Simulation summary

| crystal | space group | case | theory | remark | result | observed |
|---|---|---|---|---|---|---|
| Co<sub>3</sub>Ni<sub>7</sub> | C2/m, no. 12 | - | r²SCAN | - | distance to the convex hull 18 meV per atom; E<sub>coh</sub> 4.67 eV per atom; density of states at the Fermi level 0.89 per eV per atom; band-structure Sommerfeld coefficient γ<sub>band</sub> 21.0 mJ/(mol K²); crystal density 9.21 g/cm³ | - |
| ordered Na<sub>0.5</sub>Li<sub>1.5</sub>Ge | Pnma, no. 62 | - | r²SCAN | - | distance to the convex hull 0.0 meV per atom; E<sub>coh</sub> 2.61 eV per atom; density of states at the Fermi level 0.17 per eV per atom; band-structure Sommerfeld coefficient γ<sub>band</sub> 1.17 mJ/(mol K²); crystal density 2.89 g/cm³ | - |
| Ta6NbRu3 | P21/m | - | r²SCAN | - | distance to the convex hull 24 meV per atom; E<sub>coh</sub> 7.63 eV per atom; density of states at the Fermi level 0.48 per eV per atom; band-structure Sommerfeld coefficient γ<sub>band</sub> 11.3 mJ/(mol K²); crystal density 14.9 g/cm³; SOC-corrected formation energy -0.328 eV per atom | - |
| MoRh2Ni | Amm2 | - | PBEsol+DMFT | - | γ<sub>el</sub> 7.948 mJ/(mol K²) | - |
| Ga<sub>3</sub>Ir<sub>2</sub>RhZr<sub>3</sub> | P-62m, no. 189 | - | PBEsol+DMFT | - | γ<sub>el</sub> 10.341 mJ/(mol K²) | - |
| Hf<sub>2</sub>Si<sub>3</sub>Ti<sub>2</sub> | C2/m, no. 12 | - | PBEsol+DMFT | - | γ<sub>el</sub> 11.592 mJ/(mol K²) | - |
| Sc7Ti | P-6m2 | - | PBEsol+DMFT | - | γ<sub>el</sub> 46.952 mJ/(mol K²) | - |
| CaS<sub>4</sub>Y<sub>2</sub> | Pnma, no. 62 | - | r²SCAN | - | lattice vibrational entropy at 50 K 15.4 J/(mol K); lattice vibrational entropy at 100 K 60.2 J/(mol K); lattice vibrational entropy at 200 K 146.3 J/(mol K); lattice vibrational entropy at 298 K 207.9 J/(mol K); lattice vibrational entropy at 600 K 324.8 J/(mol K); lattice vibrational entropy at 1000 K 413.0 J/(mol K) | - |
| Y2PdGeSi | C2/m | - | r²SCAN | - | distance to the convex hull 0.0 meV per atom; E<sub>coh</sub> 5.20 eV per atom; density of states at the Fermi level 0.37 per eV per atom; band-structure Sommerfeld coefficient γ<sub>band</sub> 4.35 mJ/(mol K²); crystal density 6.29 g/cm³ | - |
| Pd<sub>5</sub>SeZn | P4/mmm, no. 123 | - | r²SCAN | - | distance to the convex hull 0.0 meV per atom; E<sub>coh</sub> 3.84 eV per atom; density of states at the Fermi level 0.26 per eV per atom; band-structure Sommerfeld coefficient γ<sub>band</sub> 4.27 mJ/(mol K²); crystal density 10.26 g/cm³ | - |
| AgCo<sub>4</sub>CuTi<sub>2</sub> | P4/mmm, no. 123 | at 10 GPa | PBEsol+DMFT | doubtful: the k-mesh, or the interpolation on it, may be too coarse | γ<sub>el</sub> 48.576 mJ/(mol K²) | - |
| Sr4Mg3Ir2 | C2/m | - | r²SCAN | - | distance to the convex hull 58 meV per atom; E<sub>coh</sub> 3.17 eV per atom; density of states at the Fermi level 0.55 per eV per atom; band-structure Sommerfeld coefficient γ<sub>band</sub> 11.61 mJ/(mol K²); crystal density 4.95 g/cm³; SOC-corrected formation energy -0.197 eV per atom | - |
| Sc<sub>2</sub>Se<sub>3</sub> | Immm, no. 71 | - | PBEsol | - | lowest optical phonon frequency at Γ (imaginary shown as negative) 69.58 cm-1; mean coefficient of linear thermal expansion at T = 300 K 12.72 ppm/°C; Grüneisen parameter at 300 K 1.071; heat capacity C<sub>p</sub> at 300 K 119.20 J/(mol K); 298.15 K entropy 174.15 J/(mol K) | - |
| Co<sub>2</sub>ScTi | P4/mmm, no. 123 | - | r²SCAN | - | distance to the convex hull 0.0 meV per atom; E<sub>coh</sub> 4.92 eV per atom; density of states at the Fermi level 0.37 per eV per atom; band-structure Sommerfeld coefficient γ<sub>band</sub> 3.44 mJ/(mol K²); crystal density 6.08 g/cm³ | - |
| Ga<sub>3</sub>Hf<sub>10</sub>Sb<sub>3</sub> | P-62m, no. 189 | - | r²SCAN | - | distance to the convex hull 34 meV per atom; E<sub>coh</sub> 5.54 eV per atom; density of states at the Fermi level 0.44 per eV per atom; band-structure Sommerfeld coefficient γ<sub>band</sub> 16.5 mJ/(mol K²); crystal density 11.97 g/cm³; SOC-corrected formation energy -0.553 eV per atom | - |
| AlCuY | P-62m, no. 189 | - | r²SCAN | - | distance to the convex hull 0.0 meV per atom; E<sub>coh</sub> 4.35 eV per atom; density of states at the Fermi level 0.60 per eV per atom; band-structure Sommerfeld coefficient γ<sub>band</sub> 4.23 mJ/(mol K²); crystal density 5.22 g/cm³ | - |
| AgCuPS<sub>4</sub> | I-4, no. 82 | - | r²SCAN | - | heat capacity C<sub>v</sub> at 50 K 51.1 J/(mol K); heat capacity C<sub>v</sub> at 100 K 92.4 J/(mol K); heat capacity C<sub>v</sub> at 200 K 135.8 J/(mol K); heat capacity C<sub>v</sub> at 298 K 153.3 J/(mol K); heat capacity C<sub>v</sub> at 600 K 168.7 J/(mol K); heat capacity C<sub>v</sub> at 1000 K 172.2 J/(mol K) | - |
| NaInSi | P4/nmm | - | PET-OMAD-S (machine-learned potential) | - | lowest optical phonon frequency at Γ (imaginary shown as negative) 84.77 cm-1; mean coefficient of linear thermal expansion at T = 300 K 24.45 ppm/°C; CTE perpendicular to c at 300 K 25.07 ppm/°C; c-axis coefficient of thermal expansion (CTE) at 300 K 23.19 ppm/°C; Grüneisen parameter at 300 K 1.446; heat capacity C<sub>p</sub> at 300 K 73.83 J/(mol K) | - |
| IrPtZr<sub>2</sub> | Amm2, no. 38 | - | r²SCAN | - | distance to the convex hull 11 meV per atom; E<sub>coh</sub> 7.12 eV per atom; density of states at the Fermi level 0.74 per eV per atom; band-structure Sommerfeld coefficient γ<sub>band</sub> 6.92 mJ/(mol K²); crystal density 12.62 g/cm³; SOC-corrected formation energy -1.070 eV per atom | - |
| CN<sub>2</sub>TiZr<sub>2</sub> | P3m1, no. 156 | applied [0001]–[1-100] shear of +2.4% | PBEsol+DMFT | - | γ<sub>el</sub> 4.956 mJ/(mol K²) | - |
| Mg<sub>4</sub>Y<sub>3</sub> | P6<sub>3</sub>/m, no. 176 | - | r²SCAN | - | distance to the convex hull 86 meV per atom; E<sub>coh</sub> 2.77 eV per atom; density of states at the Fermi level 0.81 per eV per atom; band-structure Sommerfeld coefficient γ<sub>band</sub> 13.30 mJ/(mol K²); crystal density 3.16 g/cm³ | - |
| fluorite-type CoSi<sub>2</sub> | Fm-3m, no. 225 | - | r²SCAN | - | mean coefficient of linear thermal expansion at T = 300 K 7.840 ppm/°C; Grüneisen parameter at 300 K 1.675; heat capacity C<sub>p</sub> at 300 K 64.26 J/(mol K); 298.15 K entropy 59.49 J/(mol K) | linear thermal expansion coefficient 10.14 10⁻⁶/K, heat capacity 15.62 cal/(mol K) (293 K), standard entropy 15.3 cal/(mol K) (CaF2 type, 298 K) |
| PdSbSr | - | (11-20) film, around 9 Å in thickness, indices relative to the ordered structure's axes, outermost Sb exchanged for P | PBEsol+DMFT | - | γ<sub>el</sub> 6.744 mJ/(mol K²) | - |
| Zn2BeFeSi2O8 | R3 | - | r2SCAN+U, quasi-harmonic to first order, at constant pressure, with the electrons' part, if any | - | r2SCAN+U isobaric heat capacity at 300 K 234 J/(mol K) | - |